Computed values

formula  symmetry  system  functional  remark  result
Ge  Fd-3m  Ta migration by the interstitial mechanism, diamond-cubic, charge +1, unpaired electrons: 2  HSE06  -  migration barrier for 3D percolation 1.13 eV
Al2O3  -  Mg migration by the vacancy mechanism, corundum, on Al's site, paired with a vacancy of Al, charge -4  HSE06  1 of the search's elastic bands or relaxations gave no result, which could hide a lower path; The guest and the vacancy have formal charges of one sign, so they may repel, and be kept together only by the definition; this method missed its lab check  Em in the (0 0 1) plane 2.49 eV
titanium nitride  -  Ti-vacancy-assisted migration of Ti-site Ru  r²SCAN  The lowest form has the vacancy as far from the guest as the definition allows, so they may repel, and be kept together only by the definition  migration barrier for 3D percolation 3.63 eV; highest solute-jump saddle-point energy Esp 3.05 eV
ZnO  -  F migration by the vacancy mechanism, wurtzite, on O's site, paired with a vacancy of O, charge +3  RPA+ on r²SCAN's orbitals  The guest and the vacancy have formal charges of one sign, so they may repel, and be kept together only by the definition; The lowest form's or the saddle's largest moves, in the smaller cell and then in HSE06, add up to over 0.8 Å, so HSE06's value is less sure; this method missed its lab check  Em in the (0 0 1) plane 1.39 eV